Calculations on VZrSe4 [Pc] with MACE-MPA-0 (machine-learned potential) yield a cell volume V of 259.9 Å³, a number of formula units Z of 2 and a volume per atom of 21.66 Å³.

With GGA-PBE, we obtain for rock-salt titanium nitride [Fm-3m] a cell volume V of 76.56 Å³ and a number of atoms in the cell of 8.

With EAM (force field), we obtain for NiCo2Cu3 [P-3m1] a cell volume V (6 atoms) of 70.92 Å³ and a volume per atom of 11.82 Å³.

With SevenNet-0 (machine-learned potential), we obtain for Ti4N4SO [Cm] a cell volume V (20 atoms) of 344.2 Å³.

With revPBE, we obtain for δ-titanium hydride a cell volume V (Z = 4) of 87.72 Å³.

With HISS, we obtain for SnAuSb [F-43m] a cell volume V (12 atoms) of 310.8 Å³.

Calculations on S [R-3m] with DFT-LDA yield a cell volume V (hexagonal axes, 6 atoms) of 114.4 Å³ and a volume per atom of 19.07 Å³.

Calculations on YOHSe [P21/m] with r2SCAN meta-GGA yield a cell volume V (8 atoms) of 134.2 Å³.

With GGA-PBE, we obtain for Ni [Fm-3m] a cell volume V of 43.48 Å³, a number of atoms in the cell of 4 and a volume per atom of 10.87 Å³.

With r2SCAN+D4, we obtain for Nb2AsS10 [P21212] a cell volume V of 1347 Å³ and a number of formula units Z of 4.

Calculations on Os3Sr2B5 [C2] with r2SCAN meta-GGA yield a cell volume V of 292.6 Å³ and a number of formula units Z of 2.

Calculations on MoTaHfC3 [P3m1] with GGA-PBEsol yield a cell volume V of 66.38 Å³, a number of formula units Z of 1 and a volume per atom of 11.06 Å³.

With GGA-PBE, we obtain for CsAgF2 [R-3m] a cell volume V (hexagonal axes) of 250.7 Å³, a number of formula units Z of 3 and a volume per atom of 20.89 Å³.

With PET-OMAD-S (machine-learned potential), we obtain for PbSb2O6-type calcium metaantimonate [P-31m] a cell volume V of 120.8 Å³ and a number of atoms in the cell of 9.

With LAK, we obtain for Ta2CuSb3 [P-4m2] a cell volume V (Z = 1) of 122.6 Å³.

With r2SCAN meta-GGA, we obtain for FeNi4N [Cmmm] a cell volume V (Z = 4) of 247.0 Å³.